Computed values

LuMgPb in I4/mmm, tetragonal by r2SCAN+rVV10 → ρ 9.06 g/cm3, decomposition energy ΔE$_{d}$ (compound minus competing phases) -57 meV per atom, cohesive energy per atom 3.61 eV atom⁻¹, electronic density of states at the Fermi level N(E$_{F}$) 0.28 per eV per atom
Ta$_{2}$Be in I4/mcm, tetragonal by r²SCAN → volume 14.8 Å^3/atom
ZrNbN$_{2}$ in P$\bar{6}$m2, hexagonal by GGA-PBEsol → average DOS within approximately ±0.2 eV of the Fermi level 0.377 states/eV per atom, Fermi-surface average of v$_{F}$ 4.322 10⁵ m/s, Drude ħω_p (rms average over x, y and z) 4.288 eV, basal-plane Drude plasma energy ħω_p 3.577 eV, Drude plasma energy ħω_p along the c axis 5.439 eV, direction-averaged ρλ 12.82 10⁻¹⁶ Ω m²
LaMn$_{2}$Be$_{2}$ in I4/mmm, tetragonal by r²SCAN → maximum local moment m$_{max}$ 3.65 Bohr magnetons, μ$_{0M}$ 0.00 T, absolute DOS spin polarization at E$_{F}$ 0.0 %, magnetic energy difference ΔE = E$_{other}$ − E$_{FM}$ (lowest-energy other order) -29.1 meV per magnetic atom